SrPb5Te6 (C2/m)
functional: PET-OMat-S (machine-learned potential)
formation enthalpy: -0.63 eV/atom

HoRuGa3 (Pm-3m)
functional: r2SCAN
formation enthalpy: -0.64 eV/atom

galena (lead sulphide)
functional: r2SCANh
formation enthalpy: -0.66 eV/atom
observed: formation enthalpy -100 kJ/mol (298 K)

YAuGe (P6_3mc, #186)
functional: BEEF-vdW
formation enthalpy: -0.78 eV/atom

Ti4GaC3 MAX phase
functional: PET-OMAD-S (machine-learned potential)
formation enthalpy: -0.90 eV/atom

AgSbTe (Pnma, #62)
functional: r2SCAN+rVV10
formation enthalpy: -0.01 eV/atom

CdSnSbAs (Cc, #9)
functional: r2SCAN+rVV10
formation enthalpy: -0.11 eV/atom

Ti2V2C3 (C2/m)
functional: r2SCAN
formation enthalpy: -0.82 eV/atom

chalcopyrite silver aluminum diselenide
functional: MS2
formation enthalpy: -0.63 eV/atom

Mg2Zr5N8 (F222)
functional: r2SCAN
formation enthalpy: -1.66 eV/atom

Sr2SiS4 (P21)
functional: r2SCANh
formation enthalpy: -1.85 eV/atom

Pb4GeTe5 (R-3m, #166)
functional: PET-OMat-S (machine-learned potential)
formation enthalpy: -0.33 eV/atom

IrNi4 (I4/mmm, #139)
functional: LDA
formation enthalpy: 0.06 eV/atom

alpha-quartz silicon dioxide (P3_221, #154)
functional: PBEsol
formation enthalpy: -2.85 eV/atom
observed: formation enthalpy -910.7 kJ/mol (low quartz (α), 298 K)

MgHg2Pb2S5 (Imm2, #44)
functional: PBEsol
formation enthalpy: -0.46 eV/atom

CuNi2Si (P4/mmm, #123)
functional: HSE06
remark: doubtful: it includes the strain energy of another functional's geometry
formation enthalpy: -0.30 eV/atom